At the r2SCAN+U level, PbAc2CoO6 (#14) shows a largest local spin moment inside an integration sphere of 2.60 μ_B and a stabilization energy of the best altermagnetic state over the best competing magnetic state of -1.4 meV per magnetic atom.

According to DFT (r2SCAN), Hf3Mn2Cu (#123) has a Hf 5d electron count per atom (filled states) of 3.2, an occupied Hf 5d band center relative to the Fermi level of -2.12 eV, a Mn 3d electron count per atom (filled states) of 5.6, an occupied Mn 3d band center relative to the Fermi level of -2.56 eV, a Cu 3d electron count per atom (filled states) of 9.6 and an occupied Cu 3d band center relative to the Fermi level of -3.58 eV.

At the r2SCAN+U level, NiHfTeO6 (#163) shows a θCW of -16 K.

According to DFT (r2SCAN), ZrMn2Ga4 (#139) has a stiffness coefficient c11 of 198 GPa, a stiffness coefficient c12 of 89.5 GPa, a stiffness coefficient c13 of 28.4 GPa, a stiffness coefficient c33 of 196 GPa, a stiffness coefficient c44 of 53.3 GPa and a stiffness coefficient c66 of 89.7 GPa.

According to DFT (r2SCAN), Sr2Ca2Sb2S (#139) has a volume per atom of 33.1 Å3/atom.

At the DFT (r2SCAN) level, La5Fe2B6 (#166) shows a modulus of rigidity (G) of 53.9 GPa, a Young's modulus E of 124 GPa, a Poisson's ratio of 0.15, a density of 6.38 g/cm^3, a modulus of hydrostatic compression of 43.4 GPa and a universal elastic anisotropy (AU) of 2.8.

At the DFT (r2SCAN) level, La2AgAu2 (#127) shows a real part ε1 of the complex permittivity for 633 nm light of -6.8 and a dielectric loss factor ε″ at 633 nm wavelength of 9.6.

According to DFT (r2SCAN), Ca2NiCuP2 (#187) has a plasma energy ħω_p of 3.73 eV, a square root of the mean-square Fermi velocity of 5.92 ×10⁵ m/s, a ρλ of 22.9 ×10⁻¹⁶ Ω m², a minimum plasma frequency of 0.49 eV, a largest intraband plasma frequency of 4.56 eV and a best-axis ρλ of 15.6 ×10⁻¹⁶ Ω m².

At the DFT (r2SCAN) level, Pd7BiP2 (#139) shows a plasma energy ħω_p of 4.20 eV, a square root of the mean-square Fermi velocity of 4.74 ×10⁵ m/s, a ρλ of 14.3 ×10⁻¹⁶ Ω m², a minimum plasma frequency of 1.63 eV, a largest intraband plasma frequency of 5.01 eV and a best-axis ρλ of 10.0 ×10⁻¹⁶ Ω m².

According to DFT (r2SCAN), gadolinium oxycarbonate (#40) has a hole effective mass along a of 1.9 m_0, a m*h,∥c of 2.5 m_0 and a mh* (∥ b) of 9.0 m_0.

According to DFT (r2SCAN), AlTi3N2 MAX phase has an electron–phonon coupling constant λ of 0.52, a Σλ_ν/λ for the three lowest phonon branches (ν = 1–3) of 9 %, a critical temperature for superconductivity of 3.4 K, a superconducting Tc from anisotropic theory of 4.1 K, a critical temperature Tc estimated with McMillan's equation of 3.9 K and a Tc (Allen-Dynes) of 4.0 K.

According to DFT (r2SCAN), ScTe2 (Immm) has an ωp of 4.0 eV, an rms electron speed at EF of 0.78 ×10⁶ m/s, an electronic density of states N(EF) for both spin directions of 0.28 per eV per atom, an electron–phonon coupling constant λ of 0.45, a transport electron-phonon coupling constant of 0.56 and a λtr-weighted median phonon energy of 12 meV.

At the DFT (r2SCAN) level, the (001) surface of orthorhombic CaTiO3 (Pnma) shows a surface ionization energy of 6.40 eV.

According to r2SCAN+rVV10, Tl2ZnGeS4 (#121) has a volume per atom of 23.3 Å3/atom.

According to HSEsol, Fe2RuNi2Cu (C2) (spins up-up-down) has a density of electronic states g(E) within roughly 0.4 eV on either side of the Fermi level of 0.396 states/eV per atom, a spin polarization near the Fermi level of -4.80 % and a maximum local spin moment of 3.375 μ_B.

At the r2SCAN+U level, LaMn3Rh4O12 (#204) shows a hull distance of 0.0 meV per atom and a density of 7.05 g/cm^3.